O16Sr2Zr7 [No. 148]
functional: r2SCAN meta-GGA
total magnetic moment: 0.00 μB per formula unit

Fe2Co3Ge [P-3m1]
functional: DFT-LDA
total magnetic moment: 9.23 μB per formula unit

C2N2NiSe2 [No. 12]
functional: HSEsol
remark: another spin order may be lower
total magnetic moment: 2.00 μB per formula unit

As2S5 [No. 2]
functional: r2SCAN meta-GGA
total magnetic moment: 0.00 μB per formula unit

CoF4Na2 [No. 14]
functional: r2SCAN meta-GGA
remark: another spin order may be lower
total magnetic moment: 3.00 μB per formula unit

Au7BiCr [No. 8]
functional: r2SCAN meta-GGA
total magnetic moment: 0.00 μB per formula unit

AlLu2MnO6 [No. 123]
functional: DFT-LDA
remark: doubtful; another spin order may be lower
total magnetic moment: 2.13 μB per formula unit

CoCuPt6 [No. 225]
functional: r2SCAN meta-GGA
total magnetic moment: 2.95 μB per formula unit

CaNi2Ga [Pmma]
functional: r2SCAN meta-GGA
total magnetic moment: 0.00 μB per formula unit

CdOSc3 [No. 221]
functional: r2SCAN meta-GGA
total magnetic moment: 0.00 μB per formula unit

FO2V [No. 12]
functional: r2SCAN+rVV10
total magnetic moment: 0.00 μB per formula unit

MnSbTi [No. 129]
functional: r2SCAN meta-GGA
total magnetic moment: 0.00 μB per formula unit